Within r2SCAN+U, Cl4CoTl (P1, triclinic) is found to have a cell volume V (Z = 1) of 169.9 Å³ and a volume per atom of 28.31 Å³. Cr7Ge (Pm-3, cubic) was studied in HSE06, where its cell volume V (8 atoms) equals 91.41 Å³. Fe2MnNi2Pd (P4/mmm, tetragonal) was studied in r2SCAN+rVV10, where its cell volume V equals 73.67 Å³ and its number of atoms in the cell equals 6. NaSc2NbN4 (Fmm2) was studied in HSE06, where its cell volume V equals 367.8 Å³ and its number of formula units Z equals 4. GeNi2Sn (Pbcm, orthorhombic) was studied in r²SCAN, where its cell volume V equals 243.0 Å³ and its number of formula units Z equals 4. Within r2SCAN+rVV10, CsSb5Te8 (C2/m, monoclinic) is found to have a cell volume V of 1007 Å³ and a number of atoms in the cell of 28. CuLa2Rh3 (R-3m, rhombohedral) was studied in r²SCAN, where its cell volume V (hexagonal axes, Z = 3) equals 330.3 Å³. Within PBE, Cs2O3Po (P-3, trigonal) is found to have a cell volume V (Z = 2) of 343.8 Å³. stannite Cu2ZnSiTe4 (I-42m) was studied in r2SCAN+rVV10, where its cell volume V equals 418.9 Å³, its number of atoms in the cell equals 16 and its volume per atom equals 26.18 Å³. In4NAs3 (P3m1) was studied in HSE06, where its cell volume V (8 atoms) equals 199.8 Å³. YCo12B6 (R-3m) was studied in r²SCAN, where its cell volume V (hexagonal axes, Z = 3) equals 556.3 Å³ and its volume per atom equals 9.760 Å³. ordered Sc0.5Al0.5N (R-3m, rhombohedral) was studied in r²SCAN, where its cell volume V (hexagonal axes) equals 117.8 Å³ and its number of atoms in the cell equals 12.